DFT results

CdHg4Zn2Te7 in Imm2, Bi replacing Te (Bi_Te) (site 3 of 7), 1 out of 14 / rMS-RPBEl (remark: doubtful: it includes the strain energy of another functional's geometry) / substitution energy 1.40 eV
2H-WS2 in P63/mmc / r²SCAN+rVV10 and r²SCAN / position of the strongest infrared absorption band 355 cm^-1 / maximum IR mode intensity 6.12 km/mol / total integrated IR intensity 7.27 km/mol / highest infrared-active longitudinal optical mode frequency 439 cm^-1
(10-10)-oriented CaAl2Ge2 surface in P-3m1, top layer a half-occupied layer of Ca, then AlGe / DFT-r2SCAN / outward displacement of the outermost Ca atoms relative to the slab centre -0.25 Å
Ni8Sn in I4/mmm, under biaxial strain of -1.5% in the (001) plane / DFT-r2SCAN / softest optical mode frequency at q = 0 (negative if unstable) 139.0 cm^-1
Ni4AuAl5 in P4/mmm / DFT-r2SCAN / spectral reflectance R(λ) at 450 nm 54 % / spectral reflectance R(λ) at 550 nm 49 % / spectral reflectance R(λ) at 633 nm 50 % / spectral reflectance R(λ) at 650 nm 49 %
Cs2CrO4 in Pnma, (100) surface, ending in Cs over O, from the bulk band edges / DFT-HSE06 / surface ionization potential 6.48 eV
Ti3Co2Zn3 in P-62m / DFT-r2SCAN / 3d-projected electron count per Ti site in the occupied bands 3.1 / mean energy of the filled titanium 3d states measured from the Fermi level -1.96 eV / 3d-projected electron count per Co site in the occupied bands 7.9 / mean energy of the filled cobalt 3d states measured from the Fermi level -2.21 eV / 3d-projected electron count per Zn site in the occupied bands 9.9 / mean energy of the filled zinc 3d states measured from the Fermi level -7.36 eV
Sr2Au2Pb in Cmmm / DFT-r2SCAN / principal EFG component V_zz at the Sr site 1.17 ×10²¹ V/m² / quadrupole asymmetry parameter for strontium 0.46 / unsigned quadrupole coupling constant (QCC) of Sr 8.61 MHz / highest nuclear quadrupole resonance frequency of strontium 1.41 MHz / principal EFG component V_zz at the Pb site 21.3 ×10²¹ V/m² / quadrupole asymmetry parameter for lead 0.76
Sr2Pd3AgGa4 in P-4m2 / DFT-r2SCAN / shear modulus 19.4 GPa / Young's modulus (Y) 53.9 GPa / Poisson's ratio ν 0.39 / density 7.18 g/cm³ / bulk modulus under hydrostatic loading 81.5 GPa / A^U 1.9
Be2Ge2AsP3 in C2, Sb replacing Ge (Sb_Ge), in the growth limit that most favours this defect / r²SCAN with HSE06 band edges / E_form at the VBM (q = +1) 0.45 eV / E_form at the VBM (q = 0) 1.76 eV
film of CoSi2 on InGaAs2(001) / DFT-r2SCAN / interface energy 1.83 J m-2
Y2Au3InAl4 in P-4m2 / DFT-r2SCAN / reflectance trough wavelength 620 nm / reflectance at the dip minimum 46 %
K4SeSO6 in P3m1, -3% (0001) biaxial strain, out-of-plane dimension fixed / DFT-r2SCAN / static k value 6.6
MnPdAu2 in I-4m2 / DFT-r2SCAN / Mn magnetic moment 4.28 μ_B / Pd magnetic moment 0.13 μ_B
La2MgIrO6 in R-3 / DFT-r2SCAN / CIELAB lightness L* 50 / a* -3 / b* -1 / chroma (C*_ab) 3
Rb2BaCaCl6 in P21/c / r²SCAN+rVV10 / hole effective mass at 4° from the normal to the ab plane 5.3 m0 / m*_h,b 14 m0 / m_h at 4° to [100] 18 m0
SrLa2Te4 in I-42d / r²SCAN+rVV10 shifted to the HSE06 gap / theoretical onset energy in excess of the band gap E_g 0.24 eV / photon energy at which the direct absorption coefficient reaches 10 μm⁻¹ 2.45 eV / linear absorption coefficient (direct transitions, 589 nm) 0.68 per μm / ideal solar cell efficiency η (thickness L = 0.5 μm, direct absorption) 18.7 %
colusite Cu13CrGe3S16 / DFT-r2SCAN / theoretical bandgap energy 0.00 eV
Gd3TaO7 in P-1 / DFT-r2SCAN / E_f -3.63 eV atom⁻¹
K2LaBiS4 in P2/m / DFT-HSE06 / theoretical bandgap energy 2.77 eV
C10H10Cl6OZr in P-1 / r²SCAN+rVV10 / electron effective mass along a direction 14° from [01−1] 7.3 m0 / conduction-band effective mass 19° off the bc-plane normal 30 m0
amorphous In34Sn34Zn32 oxide / r²SCAN+rVV10 (remark: a learned potential made the glass) / density 6.55 g/cm³
amorphous Ta73Ge20Ga7 oxide / DFT-r2SCAN (remark: a learned potential made the glass) / static dielectric constant 13.675
Mn3RuS6 in R-3 / DFT-HSE06 / theoretical E_g (one spin channel) 2.00 eV
C2H5Cl5GaP5 in P2_1/c / r²SCAN+rVV10 / energy above the convex hull 23 meV atom⁻¹ / crystal binding energy relative to isolated atoms 3.54 eV atom⁻¹ / density 2.11 g/cm³
BiMnSe2 in R-3m / r²SCAN with spin–orbit coupling / magnetocrystalline anisotropy K 2.79 MJ/m³ / magnetocrystalline anisotropy (MCA) 1.7 meV per magnetic atom / μ₀H_K 15 T / magnetic hardness parameter κ 3.97 / upper bound on (BH)_max 44 kJ/m³ / magnetization due to electron spin 0.47 T
Fr3Rb2AtO6 in C2/m / r²SCAN shifted to the HSE06 gap / refractive index at 589 nm in a direction 4° from the a axis 1.91 / n_b(589 nm) 1.93 / refractive index at 589 nm approximately along c* 1.95
MgNiSn in P4/nmm / DFT-r2SCAN / ω_p 5.62 eV / root-mean-square Fermi velocity 6.32 ×10⁵ m/s / electrical resistivity times electron MFP 10.2 ×10⁻¹⁶ Ω m² / smallest intraband plasma frequency 5.12 eV / maximum Drude plasma frequency 5.86 eV / resistivity scaling figure of merit ρλ for the best axis 9.27 ×10⁻¹⁶ Ω m²
Nb7Ni6 μ phase / DFT-r2SCAN (remark: metallic, and in good metals electrons carry most of the heat) / K/G 2.23 / longitudinal elastic wave velocity (v_l) 6.09 km s⁻¹ / shear wave velocity 3.22 km s⁻¹ / average sound velocity 3.60 km s⁻¹ / Debye temp. 442 K / minimum lattice thermal conductivity 1.2 W m-1 K-1
Cu2ZnSiSe3S in Cm, for T = 600 K / DFT-r2SCAN / phononic part of the thermal conductivity for heat flow along the crystallographic a axis 2.4 W m-1 K-1 / κ_L along b 2.5 W m-1 K-1 / LTC along the c-axis 2.4 W m-1 K-1
Ni4Ir2In2C in P4/mmm / DFT-r2SCAN (remark: metallic, and in good metals electrons carry most of the heat) / K/G 3.10 / longitudinal elastic wave velocity (v_l) 4.89 km s⁻¹ / shear wave velocity 2.32 km s⁻¹ / average sound velocity 2.61 km s⁻¹ / Debye temp. 332 K / minimum lattice thermal conductivity 0.97 W m-1 K-1
BiSb3Te6 in R3m, Cr replacing Sb (Cr_Sb) / the study of a defect in HSE06 (with r²SCAN+rVV10's lattice and size correction) / HSE06 defect acceptor level above the VBM 0.30 eV / HSE06 ionization energy of the deepest defect level, measured from the nearer band edge 0.24 eV